DFT results

| Compound | Space group | Theory | Result |
|---|---|---|---|
| tetragonal Ag2La2Ti3O10 | I4/mmm | r²SCAN | cell volume V (34 atoms) 424.3 Å³ |
| U3WN8 | Pm-3m | r²SCAN | volume of the conventional unit cell 138.3 Å³; number of formula units Z 1 |